Calculated properties

| compound | space group | method | remark | result |
|---|---|---|---|---|
| Ta2WGa2 | #127 | r2SCAN | - | lightness (L*) 75; a* 0.00; CIELAB b* (+ yellow, − blue) 1; metric chroma C*ab 1 |
| chalcopyrite InAlAs2 | I-42d | r2SCAN+SOC | - | undoped electrical conductivity over relaxation time at 900 K 0.0017 ×10¹⁸ per Ω m s |
| Np2Ru3Si | #166 | r2SCAN | - | net magnetic moment μ 1.04 μ_B/atom |
| Hf3PN6 | #36 | r2SCAN+SOC | The undoped crystal's own electrons and holes change the coefficient by 10 μV/K or more up to 10²¹ per cm³ at 300 K, up to 10²¹ at 600 K and up to 10²¹ at 900 K, and the second set's often at heavier doping and lower temperature too. Those values, of which some even have their sign reversed, hang on the overlap, and on giving electrons and holes the same relaxation time. r2SCAN can close a real gap. HSE06 gives these bands no gap | undoped Seebeck coefficient at 300 K in the density-of-states scattering model -13 μV K⁻¹; undoped Seebeck coefficient at 600 K in the density-of-states scattering model -22 μV K⁻¹; undoped Seebeck coefficient at 900 K in the density-of-states scattering model -29 μV K⁻¹ |
| rhombohedral NaBiO3(0001) deposited on cubic Ge(100) | - | r2SCAN+rVV10 | - | work of interfacial separation 2.63 J/m2; closest atomic contact across the interface 1.76 Å; interface dipole potential -0.99 eV |
| Ni3Rh3Ga2 | #47 | r2SCAN | - | average Bader volume of Ni 10.9 Å^3; average Bader volume of Rh 15.5 Å^3; average Bader volume of Ga 10.7 Å^3 |
| Hg3CdSSe3 | R3m | r2SCAN | - | N(E) within ~0.2 eV of EF 0.410 states/eV per atom |
| CsLuCdSe3 | Cmcm | HSEsol, of the electrons alone, at long wavelengths | - | double refraction 0.313; optical index n 2.246 |